{"compound": "Li₂AgSbS₄", "space_group": "No. 82", "method": "r²SCAN", "hole mass (in the ab plane) [m_e]": 1.4, "hole mass (along c) [m_e]": 2.7}